Simulation summary

At the r2SCAN level, LaIrPtGe2 (space group P4/nmm) shows a volume per atom of 19.0 Å3/atom.

At the r2SCAN level, La2PN (space group P2/c, #13) (300 K) shows a 50% thermal conductivity accumulation frequency of 38 1/cm and a 90% thermal conductivity accumulation frequency of 121 1/cm.

At the r2SCAN level, CoRh2Se2 (space group Ibam, #72) shows an electric field gradient Vzz at Co of 4.74 ×10²¹ V/m², a Co-site field-gradient asymmetry parameter of 0.75, an absolute value of eQV_zz/h at the cobalt nucleus of 48.1 MHz, a highest NQR transition frequency for Co of 9.69 MHz, an electric field gradient Vzz at Rh of 5.68 ×10²¹ V/m² and a Rh-site field-gradient asymmetry parameter of 0.60.

According to r2SCAN, Ag4Al3 (space group C2/m, #12) has a ρλ along the worst axis of 13.9 ×10⁻¹⁶ Ω m².

At the r2SCAN level, OsPS (space group P21/c, #14) shows a high-frequency dielectric constant of 15.1, a vibrational part of the static dielectric constant of 5.81, a refractive index (RI) of 3.89, an optical birefringence of 0.151, a normal-incidence reflectivity from ε∞ of 0.349 and an electronic polarizability of 8.97 Å³ per formula unit.

According to SevenNet-0 (machine-learned potential), Cu4InAu3Sn4 (space group I-42m, #121) has a transverse sound velocity vt of the polycrystalline aggregate of 1.123 km/s and a Debye temperature from elastic constants of 138.9 K.

According to r2SCAN + SOC, holes in the valence band of SrSnSi3O9 (space group P-6c2, #188) has a 900 K Seebeck coefficient when doped to 1e+18 carriers per cubic centimeter of 792 μV K⁻¹, a 900 K Seebeck coefficient when doped to 1e+19 carriers per cubic centimeter of 594 μV K⁻¹, a 900 K Seebeck coefficient when doped to 1e+20 carriers per cubic centimeter of 395 μV K⁻¹ and a 900 K Seebeck coefficient when doped to 1e+21 carriers per cubic centimeter of 196 μV K⁻¹.

At the HSE06 + SOC level, negative charge carriers (e⁻) in CaZrGe2O7 (space group C2, #5) shows a 300 K Seebeck coefficient when doped to 1e+18 carriers per cubic centimeter of -404 μV K⁻¹, a 300 K Seebeck coefficient when doped to 1e+19 carriers per cubic centimeter of -213 μV K⁻¹ and a 300 K Seebeck coefficient when doped to 1e+20 carriers per cubic centimeter of -69 μV K⁻¹.

At the HSE06 level, K3SmTb2O6 (space group C2/m) (remark: 4f levels left out) shows a calculated smallest direct gap of 5.51 eV.

At the r2SCAN+rVV10 level, K2MgZr2Se6 (space group C2/m, #12) (300 K) shows a median free path of the heat carriers of 14 nm, a median vg (heat carriers) of 2.1 km/s and a median phonon scattering time for heat-carrying modes of 6.5 ps.

At the r2SCAN+U level, orthoferrite TmFeO3 shows a total magnetic moment without the 4f contribution of 0.00 μB per formula unit.

According to ensemble Monte Carlo (on r2SCAN's valleys corrected by HSE06), SrHfP2 (space group I-42d, #122) (bands: hse06, direction: fastest, kelvin: 300, field: 100, length: 50) (remark: with imaginary phonons left out) has a Monte Carlo electron mobility along the field of 34 cm² V⁻¹ s⁻¹.

At the PBEsol level, the (100) surface of Cr4Fe5 (space group I4/mmm, #139) (8.3 Å slab) (remark: doubtful) shows a net magnetization of 1.00 μB/atom.

According to r2SCAN, CoPt12Zn3 (space group P4/mmm) has a formation energy per atom of -0.31 eV per atom.

According to r2SCAN, Ni2BiAs (space group Pbcm, #57) has an imaginary part of the dielectric constant due to interband transitions at 3 eV of 15 and an imaginary part of the dielectric constant due to interband transitions at 5 eV of 7.6.

At the PET-OMat-S (machine-learned potential) level, GaB4P5 (space group R3m, #160) shows a lowest optical phonon frequency at Γ (imaginary shown as negative) of 90.74 1/cm.